{"compound": "monoclinic La8IrSn2", "space_group": "#12", "method": "r2SCAN", "mean atoms-in-molecules (AIM) basin volume for La [Å³]": 29.3, "mean atoms-in-molecules (AIM) basin volume for Ir [Å³]": 35.2, "mean atoms-in-molecules (AIM) basin volume for Sn [Å³]": 41.6}
{"compound": "orthorhombic Zr2CN", "space_group": "#51", "method": "rev-vdW-DF2", "formation energy per atom [eV atom⁻¹]": -1.36}